Simulation summary

When ScHf$_4$Rh$_5$ intermetallic (space group P4/mmm) is calculated with r2SCAN, the convex hull distance ΔE$_{hull}$ is 49 meV/atom, the cohesive energy of the solid is 6.59 eV atom⁻¹, the N(E$_F$) is 0.83 per eV per atom, the bare Sommerfeld coefficient is 19.6 mJ/(mol K²), the crystal density is 12.34 g/cm³ and the E$_{form}$ (SOC) is -0.927 eV atom⁻¹.
When Co$_6$ZnIn$_5$ intermetallic (space group Cmmm) is calculated with r2SCAN, the convex hull distance ΔE$_{hull}$ is 198 meV/atom, the cohesive energy of the solid is 3.31 eV atom⁻¹, the N(E$_F$) is 0.35 per eV per atom, the bare Sommerfeld coefficient is 10.0 mJ/(mol K²) and the crystal density is 9.29 g/cm³.
We ran r2SCAN on La$_{13}$In$_2$ intermetallic (space group P$\bar{1}$) and found that its convex hull distance ΔE$_{hull}$ is 34 meV/atom, its cohesive energy of the solid is 3.90 eV atom⁻¹, its N(E$_F$) is 1.07 per eV per atom, its bare Sommerfeld coefficient is 37.6 mJ/(mol K²) and its crystal density is 6.18 g/cm³.
We ran r2SCAN on Pa7Te (space group Fm-3m) and found that its convex hull distance ΔE$_{hull}$ is 0.0 meV/atom, its cohesive energy of the solid is 6.10 eV atom⁻¹, its N(E$_F$) is 1.48 per eV per atom, its bare Sommerfeld coefficient is 27.92 mJ/(mol K²), its crystal density is 14.84 g/cm³ and its E$_{form}$ (SOC) is -0.232 eV atom⁻¹.
When RhPt$_6$In intermetallic (space group C2/m) is calculated with r2SCAN, the convex hull distance ΔE$_{hull}$ is 49 meV/atom, the cohesive energy of the solid is 5.42 eV atom⁻¹, the N(E$_F$) is 1.05 per eV per atom, the bare Sommerfeld coefficient is 19.84 mJ/(mol K²), the crystal density is 18.45 g/cm³ and the E$_{form}$ (SOC) is -0.169 eV atom⁻¹.
When zirconium tantalum ruthenium silicide (ZrTaRu$_2$Si$_2$) (space group Pm) is calculated with r2SCAN, the convex hull distance ΔE$_{hull}$ is 26 meV/atom, the cohesive energy of the solid is 6.76 eV atom⁻¹, the N(E$_F$) is 0.45 per eV per atom, the bare Sommerfeld coefficient is 6.42 mJ/(mol K²), the crystal density is 9.66 g/cm³ and the E$_{form}$ (SOC) is -0.828 eV atom⁻¹.
When potassium neptunium selenide (KNp$_2$Se$_6$) (space group Immm) is calculated with r²SCAN+rVV10, the convex hull distance ΔE$_{hull}$ is 0.0 meV/atom, the cohesive energy of the solid is 4.40 eV atom⁻¹, the N(E$_F$) is 0.40 per eV per atom, the bare Sommerfeld coefficient is 8.46 mJ/(mol K²), the crystal density is 6.54 g/cm³ and the E$_{form}$ (SOC) is -1.373 eV atom⁻¹.
When Sc$_3$CoSn$_2$ intermetallic (space group Pnma) is calculated with r2SCAN, the convex hull distance ΔE$_{hull}$ is 55 meV/atom, the cohesive energy of the solid is 4.46 eV atom⁻¹, the N(E$_F$) is 0.41 per eV per atom, the bare Sommerfeld coefficient is 5.76 mJ/(mol K²), the crystal density is 5.65 g/cm³ and the E$_{form}$ (SOC) is -0.570 eV atom⁻¹.
When ThIr2Zn2 (space group P4/mmm) is calculated with r2SCAN, the convex hull distance ΔE$_{hull}$ is 0.0 meV/atom, the cohesive energy of the solid is 5.28 eV atom⁻¹, the N(E$_F$) is 0.38 per eV per atom, the bare Sommerfeld coefficient is 4.50 mJ/(mol K²), the crystal density is 13.45 g/cm³ and the E$_{form}$ (SOC) is -0.649 eV atom⁻¹.
When CHf$_3$N$_2$ (space group Immm) is calculated with r2SCAN, the convex hull distance ΔE$_{hull}$ is 2 meV/atom, the cohesive energy of the solid is 7.73 eV atom⁻¹, the N(E$_F$) is 0.25 per eV per atom, the bare Sommerfeld coefficient is 3.54 mJ/(mol K²), the crystal density is 13.38 g/cm³ and the E$_{form}$ (SOC) is -1.678 eV atom⁻¹.
When Y$_4$TlIn$_3$ intermetallic (space group P4/mmm) is calculated with r2SCAN, the convex hull distance ΔE$_{hull}$ is 25 meV/atom, the cohesive energy of the solid is 3.79 eV atom⁻¹, the N(E$_F$) is 0.54 per eV per atom, the bare Sommerfeld coefficient is 10.16 mJ/(mol K²), the crystal density is 7.05 g/cm³ and the E$_{form}$ (SOC) is -0.583 eV atom⁻¹.
When N$_3$OSr$_8$ (space group P6$_3$mc) is calculated with r²SCAN+rVV10, the convex hull distance ΔE$_{hull}$ is 102 meV/atom, the cohesive energy of the solid is 3.68 eV atom⁻¹, the N(E$_F$) is 0.37 per eV per atom, the bare Sommerfeld coefficient is 10.3 mJ/(mol K²) and the crystal density is 3.84 g/cm³.
We ran r2SCAN on lanthanum rhodium arsenide (LaRhAs$_2$) (space group Cmcm) and found that its convex hull distance ΔE$_{hull}$ is 67 meV/atom, its cohesive energy of the solid is 4.91 eV atom⁻¹, its N(E$_F$) is 0.33 per eV per atom, its bare Sommerfeld coefficient is 3.08 mJ/(mol K²) and its crystal density is 7.79 g/cm³.
When yttrium rhodium iridium germanide (Y$_2$RhIrGe$_2$) (space group Pmc2$_1$) is calculated with r2SCAN, the convex hull distance ΔE$_{hull}$ is 0.0 meV/atom, the cohesive energy of the solid is 5.80 eV atom⁻¹, the N(E$_F$) is 0.35 per eV per atom, the bare Sommerfeld coefficient is 4.92 mJ/(mol K²), the crystal density is 9.16 g/cm³ and the E$_{form}$ (SOC) is -1.034 eV atom⁻¹.
We ran r2SCAN on Y$_3$MgZn intermetallic (space group Cmcm) and found that its convex hull distance ΔE$_{hull}$ is 54 meV/atom, its cohesive energy of the solid is 3.26 eV atom⁻¹, its N(E$_F$) is 0.96 per eV per atom, its bare Sommerfeld coefficient is 11.35 mJ/(mol K²) and its crystal density is 4.42 g/cm³.
When yttrium iron germanide (YFeGe$_3$) (space group Cmcm) is calculated with r2SCAN, the convex hull distance ΔE$_{hull}$ is 166 meV/atom, the cohesive energy of the solid is 4.36 eV atom⁻¹, the N(E$_F$) is 0.30 per eV per atom, the bare Sommerfeld coefficient is 3.55 mJ/(mol K²) and the crystal density is 6.75 g/cm³.